Computed values

* PbLa₂S₄ (space group I-42d, No. 122): r2SCAN meta-GGA total spin moment 0.00 μB per formula unit
* KBaSrLaTi₄O₁₂ (space group Amm2, No. 38): HSE06 hybrid DFT magnetic moment 0.00 μB per formula unit
* LuAuAl (space group P-62m, No. 189): DFT (PBEsol) total magnetic moment 0.00 μB/formula unit
* ScAuSi (space group P-6m2, No. 187): DFT (PBE) net moment m per formula unit 0.00 μB
* Zr₂IrZn (space group Fm-3m, No. 225): r2SCAN meta-GGA total magnetic moment 0.00 μB per formula unit
* YbUTa3Ge4 (space group P21): r2SCAN meta-GGA magnetic moment 0.00 μB/formula unit
* V₂W₂MoO₁₄ (space group Pmmn, No. 59): r2SCAN+rVV10 total spin moment 0.00 μB/formula unit
* Sr₂RuSbO₆ (space group P2₁/c, No. 14): r2SCAN meta-GGA total spin moment 0.00 μB/formula unit
* Co₅CuGa₆ (space group P2/m, No. 10): r2SCAN meta-GGA total spin moment 0.00 μB/formula unit
* AgHg2AlTe4 (space group I-42m): r2SCAN meta-GGA total moment μ_tot 0.00 μB per formula unit
* Ba₂CaRuSe₆ (space group I4/m, No. 87): HSE06 hybrid DFT total spin moment per formula unit 0.00 μB
* Fe2RuIrAl (space group I4mm): r2SCAN meta-GGA magnetic moment 0.00 μB/formula unit
* Fe₃Al₂Si (space group P-3m1, No. 164): DFT (PBEsol) (remark: other calculations of this phase find no net moment) net moment 0.92 μB/formula unit
* LiMgH3 (space group Cmcm): r2SCAN meta-GGA total moment μ_tot 0.00 μB per formula unit
* Ba2Mn3As2O2 (space group I-4m2): HSE06 hybrid DFT (remark: another spin order may be lower) net moment 5.00 μB/formula unit
* MnInNO (space group Pmc2₁, No. 26): TASK (remark: not the ground state) total magnetic moment per formula unit 4.99 μB